Simulation summary

compound	method	remark	ΔVth [V]	added thickness [angstrom]	(E − E_crystalline oxide) per cation [eV]
amorphous SiO2/largely crystalline HfO2 with an oxide layer of 50% Be and 50% C, at 3.6×10¹⁴ cations/cm²	r2SCAN	a learned potential made the glass; this method failed its lab check	-0.078	1.278	0.479
amorphous SiO2/HfO2 with a mixed-oxide dipole layer (75% Mg, 25% Sm)	r2SCAN	a learned potential made the glass	-0.572	1.84	0.034
amorphous SiO2/largely crystalline HfO2 with an oxide layer of 75% Sn and 25% Tc	r2SCAN	a learned potential made the glass	0.016	3.597	0.608
amorphous SiO2/HfO2 with a mixed-oxide dipole layer (50% La, 50% Sc)	r2SCAN	a learned potential made the glass	-0.437	2.52	-0.133